- V2MgO4 (No. 141), Al_V defect, 1 out of 8: r²SCAN degree of spin polarisation around EF 20.47 %, total spin moment per cell 2 Bohr magnetons, max. atomic spin moment ms 1.584 Bohr magnetons
- UMn2Ge2 (I4/mmm): HSE06 degree of spin polarisation around EF -5.38 %, max. atomic spin moment ms 3.584 Bohr magnetons